r²SCAN predicts that orthorhombic La3BiO7 (Cmcm) has a maximum directional lattice thermal conductivity at room temperature from the Boltzmann transport equation with r2SCAN of 4.10 W/(m K). r²SCAN gives rhombohedral Zn3V2O8 (R-3m) ((0001)-plane biaxial strain: -2%) an elastic strain energy of 6.285 meV atom⁻¹ and a mean in-plane normal stress in the tension-positive convention of -4.682 GPa. HSE gives Ag on Zn's site next to Cl on O's site in wurtzite ZnO (P63mc) a complex binding energy for EF at the VBM (energy released on pairing) of 0.14 eV, a complex binding energy for EF at midgap (energy released on pairing) of 0.81 eV, a complex binding energy for EF at the CBM (energy released on pairing) of 0.81 eV and a complex binding energy for neutral pair from neutral constituents (energy released on pairing) of 2.21 eV. HSE predicts that an O interstitial in δ-UO3 (remark: The perfect crystal gains by a distortion that a defect or a carrier set off in another calculation, so it is probably unstable at 0 K, and these numbers are for the undistorted form) has an E(+2/+1) - E_VBM of 0.63 eV, an E_CBM - E(+2/+1) of 2.61 eV, an E(+1/0) - E_VBM of 1.24 eV, a donor ionization energy (+1/0) of 2.00 eV, an E(0/-2) - E_VBM of 3.03 eV and an E_CBM - E(0/-2) of 0.21 eV. r2SCAN+rVV10 predicts that monoclinic K2Tl3GaBr6 (C2/m) has a K 3p PDOS per atom integrated over occupied states of 6.0, a centre of gravity of the occupied K 3p states with respect to the top of the valence band of -12.84 eV, a Tl 6s PDOS per atom integrated over occupied states of 1.9, a centre of gravity of the occupied Tl 6s states with respect to the top of the valence band of -3.98 eV, a Tl 6p PDOS per atom integrated over occupied states of 0.8 and a Ga 4s PDOS per atom integrated over occupied states of 1.9. r2SCAN+rVV10 shifted to the HSE06 gap gives tetragonal K3AgSn3Se8 (P4/nbm) a refractive index perpendicular to the c axis at 589 nm of 2.70 and an index of refraction for c-polarized light (589 nm) of 3.19. r²SCAN gives SmNiZn (P-62m) a mean atoms-in-molecules (AIM) charge on Sm of 1.34 e, a mean atoms-in-molecules (AIM) charge on Ni of -1.01 e and a mean atoms-in-molecules (AIM) charge on Zn of -0.34 e. r2SCAN+rVV10 gives monoclinic K3LaP2S8 (P2_1/c) an effective electron mass at 12° to the [10−1] direction of 0.68 m₀ and an effective electron mass at 10° to the [101] direction of 1.6 m₀.